DFT results

At the r2SCAN level, the Mössbauer hyperfine parameters of 151Eu in triclinic Ba2EuBiO6 in P-1, triclinic shows an isomer shift against EuF3 (Eu) of 2.6 mm/s.

At the r2SCAN level, the Mössbauer hyperfine parameters of 151Eu in monoclinic EuI3O9 in P2_1/c, monoclinic shows an isomer shift against EuF3 (Eu) of 0.7 mm/s.

At the r2SCAN level, the Mössbauer hyperfine parameters of 151Eu in orthorhombic EuPdTl2 in Cmcm, orthorhombic shows an isomer shift against EuF3 (Eu) of -9.4 mm/s, a quadrupole coupling (Eu) of 11.00 mm/s, a field gradient Vzz (Eu) of 8.76 ×10²¹ V/m² and a field gradient's asymmetry (Eu) of 0.57.

According to r2SCAN, the 151Eu Mössbauer spectrum of Eu2IrGa3 in P63/mmc has an isomer shift against EuF3 (Eu) of -6.4 mm/s, a quadrupole coupling (Eu) of 14.48 mm/s, a field gradient Vzz (Eu) of 11.5 ×10²¹ V/m² and a field gradient's asymmetry (Eu) of 0.05.